Computed values

At the SCAN level, Mg3As2 (Pn-3m) shows a volume of the conventional unit cell (10 atoms) of 231.8 Å³.
At the r2SCAN+rVV10 level, SnTe (P3m1) shows a volume of the conventional unit cell of 71.44 Å³ and a number of atoms in the cell of 2.
At the DFT (r2SCAN) level, B2 HfRh shows a volume of the conventional unit cell of 34.44 Å³ and a number of atoms in the cell of 2.
According to DFT-PBEsol, TaVN2 (Cm) has a volume of the conventional unit cell (Z = 4) of 185.3 Å³.
According to hybrid DFT (HSE06), Li2LaAgI6 (P-3m1) has a volume of the conventional unit cell (Z = 1) of 533.0 Å³.
At the DFT (r2SCAN) level, Nb8Pd (I4/mmm) shows a volume of the conventional unit cell of 317.9 Å³ and a number of formula units Z of 2.
At the SevenNet-0+D3(BJ) (machine-learned potential) level, MgCd5O6 (C2) shows a volume of the conventional unit cell (Z = 2) of 379.3 Å³ and a volume per atom of 15.80 Å³.
At the PET-MAD-S 1.6 (machine-learned potential) level, CaPbO3 (Pm-3m) shows a volume of the conventional unit cell (Z = 1) of 73.95 Å³.
At the r2SCAN+rVV10 level, PdHfF8 (C2/m) shows a volume of the conventional unit cell of 250.2 Å³, a number of atoms in the cell of 20 and a volume per atom of 12.51 Å³.
According to DFT (r2SCAN), Sc3ZrN4 (Pm-3m) has a volume of the conventional unit cell of 92.40 Å³ and a number of formula units Z of 1.
According to MACE-MPA-0 (machine-learned potential), Ba2RuZnO6 (Fm-3m) (remark: not the ground state) has a volume of the conventional unit cell (Z = 4) of 550.2 Å³ and a volume per atom of 13.75 Å³.
At the r2SCAN+rVV10 level, Ba2SiS4 (P2_1/m) shows a volume of the conventional unit cell of 372.4 Å³ and a number of formula units Z of 2.
According to DFT (r2SCAN), InAl4As4Sb (I-4m2) has a volume of the conventional unit cell of 503.4 Å³ and a number of atoms in the cell of 20.
According to DFT (r2SCAN), Sc4RhSb (P2_1/m) has a volume of the conventional unit cell (Z = 2) of 256.9 Å³.
According to r2SCAN+rVV10, CsLi2TlTiO4 (P1) has a volume of the conventional unit cell (18 atoms) of 292.9 Å³.
According to r2SCANh, K7PbBi2B15O30 (R32) has a volume of the conventional unit cell (hexagonal axes, Z = 3) of 2356 Å³.
According to DFT (r2SCAN), MgHgO2 (R-3m) has a volume of the conventional unit cell (hexagonal axes) of 160.0 Å³, a number of formula units Z of 3 and a volume per atom of 13.33 Å³.
According to DFT (r2SCAN), Ta3Nb4Mn (P4/mmm) has a volume of the conventional unit cell of 139.4 Å³, a number of atoms in the cell of 8 and a volume per atom of 17.43 Å³.
According to DFT (r2SCAN), ordered HfZn0.5Cd0.5 (P4/mmm) has a volume of the conventional unit cell (4 atoms) of 76.93 Å³.
According to DFT (r2SCAN), Ti3GeSiN6 (P2_1/m) has a volume of the conventional unit cell (22 atoms) of 228.4 Å³ and a volume per atom of 10.38 Å³.
At the DFT (r2SCAN) level, SrNb4O6 (P4/mmm) shows a volume of the conventional unit cell (Z = 1) of 140.9 Å³.
At the r2SCAN+rVV10 level, La6Ir3Ag (P21/m) shows a volume of the conventional unit cell of 593.8 Å³ and a number of atoms in the cell of 20.
According to r2SCAN+U, CoSb(PO4)2 (P-1) has a volume of the conventional unit cell of 594.7 Å³ and a number of formula units Z of 4.
According to r2SCAN+U+rVV10, SrMnO(BO3) (Pnma) has a volume of the conventional unit cell (28 atoms) of 321.2 Å³.
At the r2SCAN+rVV10 level, CdSn2As2 (I4_1/amd) shows a volume of the conventional unit cell (Z = 4) of 591.8 Å³.
According to LAK, ZnNiP (F-43m) has a volume of the conventional unit cell of 170.5 Å³ and a number of atoms in the cell of 12.
According to PET-OMAD-S+D3(BJ) (machine-learned potential), C8H6BrN (P-1) has a volume of the conventional unit cell of 347.0 Å³, a number of formula units Z of 2 and a volume per atom of 10.84 Å³.
According to DFT (r2SCAN), AuRhCu2 (P4/mmm) has a volume of the conventional unit cell of 54.15 Å³ and a number of formula units Z of 1.
At the DFT-PBEsol level, Sn3SSeTe (Imm2) shows a volume of the conventional unit cell (12 atoms) of 324.2 Å³ and a volume per atom of 27.02 Å³.
At the DFT-PBE level, wurtzite BP (P63mc) shows a volume of the conventional unit cell (Z = 2) of 46.98 Å³.
According to r2SCAN+D3, PtHg4Cl2 (I4/mcm) has a volume of the conventional unit cell (28 atoms) of 617.1 Å³.
At the DFT-PBEsol level, Cd2PbSTe2 (P3m1) shows a volume of the conventional unit cell of 201.9 Å³ and a number of atoms in the cell of 6.